DFT results

Calculations on PtPd2Ga (Fmmm) with LDA yield a cell volume V of 453.7 Å³ and a number of formula units Z of 8.